Computed values

When Li2CdSb (Fm-3m) is calculated with r2SCAN, the unit cell volume is 309.8 Å³ and the number of formula units Z is 4. When Sc4AuAl3 (P4/mmm) is calculated with r2SCAN, the unit cell volume is 154.6 Å³ and the number of atoms in the cell is 8. We ran r²SCAN+rVV10 on Mn4RbAsSe3 (Cmcm) and found that its unit cell volume is 985.7 Å³, its number of atoms in the cell is 36 and its volume per atom is 27.38 Å³. We ran MACE-MPA-0 (machine-learned potential) on ZnSnO3 (zinc tin oxide) (R32) and found that its unit cell volume (hexagonal axes) is 355.3 Å³ and its number of atoms in the cell is 30. When TiSiO4 (P-6m2) is calculated with PBEsol, the unit cell volume is 246.8 Å³ and the number of formula units Z is 2. We ran HSE12s on NbMo2Pt2Si6 (niobium molybdenum platinum silicide) (Cm) and found that its unit cell volume (Z = 2) is 313.0 Å³. We ran HSE06 on Au (Im-3m) and found that its unit cell volume is 35.30 Å³, its number of atoms in the cell is 2 and its volume per atom is 17.65 Å³. When intermetallic Ti3Co5Ga2Al (P3m1) is calculated with PBE, the unit cell volume is 143.9 Å³ and the number of atoms in the cell is 11.